With SevenNet-l3i5 (machine-learned potential), we obtain for CrB-type GeY (Cmcm, #63) a unit cell volume (8 atoms) of 183.9 Å³.

With DFT (r2SCAN), we obtain for As2CaPd2 (I4/mmm, #139) a unit cell volume (Z = 2) of 189.6 Å³.

With DFT (r2SCAN), we obtain for La4NiTe4 (P-43m, #215) a unit-cell volume of 281.2 Å³, a number of atoms in the cell of 9 and a volume per atom of 31.24 Å³.

Calculations on InZr8 (I4/mmm, #139) with hybrid DFT (HSE06) yield a cell volume of 415.5 Å³ and a number of formula units Z of 2.

Calculations on B10La2Os (Pbam, #55) with DFT (r2SCAN) yield a volume of the conventional unit cell of 285.2 Å³ and a number of atoms in the cell of 26.

With rev-vdW-DF2, we obtain for Pb3GeO4 (Cm) a conventional cell volume of 287.9 Å³ and a number of atoms in the cell of 16.

Calculations on ordered Sn0.25Si0.75O2 (C2, #5) with SevenNet-0 (machine-learned potential) yield a volume of the conventional unit cell of 397.0 Å³, a number of atoms in the cell of 24 and a volume per atom of 16.54 Å³.

With r²SCAN+rVV10, we obtain for O6TeV2 (C2/c, #15) a conventional cell volume of 422.6 Å³ and a number of atoms in the cell of 36.

With SCAN, we obtain for InN2Sc (R-3m, #166) a cell volume V (hexagonal axes) of 143.7 Å³, a number of formula units Z of 3 and a volume per atom of 11.98 Å³.

Calculations on NaPb (R-3m) with PET-MAD-S 1.6 (machine-learned potential) yield a volume of the unit cell (hexagonal axes, 6 atoms) of 173.3 Å³.

Calculations on Cu2F9PdTl3 (P-3m1, #164) with DFT (r2SCAN) yield a cell volume V of 214.8 Å³ and a number of formula units Z of 1.

With hybrid DFT (HSE06), we obtain for Ba3Cu2Mg2P4 (P-3m1, #164) a volume of the conventional unit cell of 265.9 Å³ and a number of atoms in the cell of 11.